[r²SCAN] Cu8In3Sn (space group Cm, no. 8), N_i^{0} center, pure-element reservoirs, 36-atom supercell: formation energy = 2.36 eV
[r²SCAN] Ag2PdF8 (space group P21/c): V/N = 12.7 Å³ per atom
[r²SCAN] Rh3PtGa4 (space group I4/mmm, no. 139): volume-normalised absorption cross-section of a small spherical particle in water over 400–700 nm = 18 μm²/μm³, volume-normalised absorption cross-section of a small spherical particle in water over 700–1350 nm = 7.8 μm²/μm³
[DFT-LDA] CaCu4In8 (space group C2/m), neutral Ca-on-In antisite (10-fold site), 26-atom cell, from the pure elements (remark: doubtful: it includes the strain energy of another functional's geometry): formation energy = -0.79 eV
[rev-vdW-DF2] ScGa2Sb3As6 (space group P3m1, no. 156): density of states N(E) averaged over approximately E_F ± 0.4 eV = 0.360 states/eV per atom
[r²SCAN] In2AlPSb2 (space group P3m1, no. 156), v_Sb^{0} center (site 1 of 4), pure-element reservoirs, 48-atom supercell: formation energy = 2.39 eV
[r²SCAN+rVV10] Mo0.95Pt0.05S2 (space group R3m, no. 160), chemically disordered alloy: average nearest-neighbor distance d(Mo–S) = 2.41 Å, average nearest-neighbor distance d(Pt–S) = 2.53 Å
[r²SCAN+rVV10 with HSE06 band edges] WMoSe4 (space group Cmm2, no. 35), v_Se center, Wyckoff site 4e at 0, 0.12, 0.33, growth conditions giving the lowest defect formation energy: formation energy (E_F = E_g/2) = 1.97 eV
[r²SCAN + SOC] Nb2S9 (space group P-1, no. 2) (remark: The undoped crystal's own electrons and holes change the coefficient by 10 μV/K or more up to 10¹⁸ per cm³ at 900 K, and the second set's often at heavier doping and lower temperature too. Those values hang on the gap, and on giving electrons and holes the same relaxation time. r2SCAN usually makes a gap too narrow. HSE06 gives these bands a gap of 2.04 eV): intrinsic Seebeck coefficient at 600 K = -471 uV/K, intrinsic Seebeck coefficient at 900 K = -331 uV/K
[r²SCAN+rVV10] Ba4BiAsO (space group I4mm): effective mass of electrons in the (001) plane = 0.20 m0, effective electron mass in the c direction = 1.0 m0
[r²SCAN+rVV10] Ba4RhAuCl2 (space group P2/m, no. 10): magnetisation μ_0M = 0.011 T, spin polarization ratio at the Fermi level = -1 %
[HSE] SrIn2O4 (space group Pnma), N on O's site, site 4c at 0.29 0.25 0.83 (remark: further charges may be stable): full width at half maximum of the emission band at 300 K for hole capture at charge -1 = 0.57 eV
[r²SCAN+rVV10] AuTe2Br (space group Cm): electron occupation of the 5d subshell per gold atom = 9.5, DOS-weighted average of E − E_F over occupied Au 5d states = -5.07 eV, electron occupation of the 5s subshell per tellurium atom = 1.9, DOS-weighted average of E − E_F over occupied Te 5s states = -11.88 eV, electron occupation of the 5p subshell per tellurium atom = 3.9, DOS-weighted average of E − E_F over occupied Te 5p states = -3.74 eV
[r²SCAN+rVV10] non-crystalline arsenic-selenium (30 at.% As and 70 at.% Se) (remark: a learned potential made the glass): mean Born effective charge (BEC) on arsenic atoms = 1.78 e, mean Born effective charge (BEC) on selenium atoms = -0.76 e
[r²SCAN] La3Ag2Si4 (space group C2/m, no. 12): bulk modulus = 85 GPa
[r²SCAN] Zr2FeAg (space group P4/mmm, no. 123): principal component of the electric field gradient at the silver site = -3.94 ×10²¹ V/m², asymmetry parameter of the electric field gradient at Ag = 0.00